Computed values

Task: estimate the r2SCAN+U result for monoclinic Sr7CaCo3Fe5O24 (space group Cm, monoclinic).
Answer: mean Bader atomic volume of strontium 15.0 Å³, mean Bader atomic volume of calcium 12.0 Å³, mean Bader atomic volume of cobalt 6.9 Å³, mean Bader atomic volume of iron 6.6 Å³ and mean Bader atomic volume of oxygen 11.8 Å³

Task: estimate the r2SCAN meta-GGA result for orthorhombic Sc2Au4Al3 (space group Cmce, orthorhombic).
Answer: absorption cross section per unit volume of a small sphere in water from 400 to 700 nm 18 μm²/μm³ and absorption cross section per unit volume of a small sphere in water from 700 to 1350 nm 5.1 μm²/μm³

Task: estimate the r2SCAN+rVV10 result for monoclinic HI2 (space group C2/m, monoclinic).
Answer: calculated electronic band gap Eg with SOC included 0.00 eV

Q: What does r2SCAN meta-GGA give for tetragonal SrPtSn2Ge (space group I4mm, tetragonal)?
A: The mean interband ε″ (800–2500 nm) is 36.

Q: What does r2SCAN+rVV10 give for monoclinic FeTa2Se6 (space group C2/m, monoclinic)?
A: The formation energy per atom is -0.71 eV/atom.

Q: What does r2SCAN meta-GGA give for monoclinic Cu2Ru3O8 (space group C2/m, monoclinic)?
A: The volume dependence of the magnetic moment, ∂ln m/∂ln V is 1.49 and the K is 144 GPa.

Task: estimate the r2SCAN meta-GGA result for Pt substituting for Ir in IrAl3 (space group P63/mmc) (25% Pt).
Answer: lattice parameter a 4.286 Å, unit-cell edge length c 7.716 Å, average bond length at the dopant site (11 nearest neighbors) 2.688 Å and ΔV/V (per-atom volumes) 0.340 %

Task: estimate the r2SCAN meta-GGA result for tetragonal Ti2FeGa2 (space group I41/amd, tetragonal).
Answer: electric field gradient Vzz at Ga 6.51 ×10²¹ V/m², EFG asymmetry parameter η at the Ga site 0.82, Ga quadrupolar coupling magnitude 26.9 MHz and highest ν_NQR(Ga) 14.9 MHz